With HSEsol, we obtain for BaCaP2As2 (P-1) a cell volume V of 289.2 Å³ and a number of formula units Z of 2.
With MACE-MPA-0 (machine-learned potential), we obtain for HfZrN2 (P-6m2) a cell volume V of 47.83 Å³ and a number of formula units Z of 1.
Calculations on BaAg2InSe4 (I-42m) with LDA yield a cell volume V of 406.8 Å³ and a number of formula units Z of 2.
With r²SCAN, we obtain for AcGaSi (Pmma) a cell volume V (6 atoms) of 146.9 Å³.
With PET-OMat-S (machine-learned potential), we obtain for CaPdSn2 (Cmcm) a cell volume V (16 atoms) of 381.2 Å³.
Calculations on Mg3PdZn2 (Cmmm) with r²SCAN yield a cell volume V of 199.9 Å³ and a number of atoms in the cell of 12.
With r²SCAN, we obtain for MgInGaO4 (R3m) a cell volume V (hexagonal axes, 21 atoms) of 243.8 Å³.
With r²SCAN+rVV10, we obtain for KCuSb2TeSe3 (Cmcm) a cell volume V (Z = 4) of 869.8 Å³.